DFT results

| formula | space group | theory | spin-only saturation magnetization μ₀M_s [T] |
|---|---|---|---|
| FeNi2Se4 | C2/m | r²SCAN + SOC | 0.16 |
| Fe2Cr3Si2 | R3m | r²SCAN + SOC | 0.35 |
| ScMnNaF6 | P4_2nm | r²SCAN + SOC | 0.48 |
| Ru4V3Ge | R-3m | r²SCAN + SOC | 0.21 |
| CuCrF6 | P-1 | r²SCAN + SOC | 0.12 |
| Cr3Zn2O8 | P6_3mc | r²SCAN + SOC | 0.52 |
| Cr3ZrGe2 | P6_3/mmc | r²SCAN + SOC | 0.25 |
| AlGa2Fe6 | C2/m | r²SCAN + SOC | 1.57 |
| MnNbSi | Pnma | r²SCAN + SOC | 0.58 |
| V2Mn5Pb3O16 | P-3m1 | r²SCAN + SOC | 0.68 |
| Co2YAs2 | P4/nmm | r²SCAN + SOC | 0.13 |
| Fe2Re3 | P4_132 | r²SCAN + SOC | 0.68 |
| Ga3Co7 | C2/m | r²SCAN + SOC | 1.09 |
| KSn2VF8 | P-1 | r²SCAN + SOC | 0.13 |
| Co9MnV2 | P4/mmm | r²SCAN + SOC | 1.15 |
| MoRb3Cl6 | P-31c | r²SCAN + SOC | 0.10 |